{"compound": "monoclinic RbCdNpTe3", "space_group": "P21/m", "system": "237Np nuclear gamma resonance (NGR) spectrum", "method": "r²SCAN+rVV10", "Np isomer shift δ (vs. NpAl2) [mm/s]": 24}
{"compound": "Li2NpSnSe4", "space_group": "P2/m", "system": "237Np Mössbauer spectrum", "method": "DFT-r2SCAN", "Np isomer shift δ (vs. NpAl2) [mm/s]": 3}
{"compound": "YZnNpO6", "space_group": "P-31c", "system": "237Np Mössbauer spectrum", "method": "DFT-r2SCAN", "Np isomer shift δ (vs. NpAl2) [mm/s]": -83, "Np quadrupole coupling constant [mm/s]": 13.52, "Np-site V_zz [×10²¹ V/m²]": 6.91, "η of the EFG at Np": 0.00}
{"compound": "monoclinic Cs3AcNp2Te6", "space_group": "C2/m", "system": "237Np nuclear gamma resonance (NGR) spectrum", "method": "r²SCAN+rVV10", "Np isomer shift δ (vs. NpAl2) [mm/s]": 25}
{"compound": "monoclinic Tl3NpSb2Te6", "space_group": "C2/m", "system": "237Np nuclear gamma resonance (NGR) spectrum", "method": "r²SCAN+rVV10", "Np isomer shift δ (vs. NpAl2) [mm/s]": 21}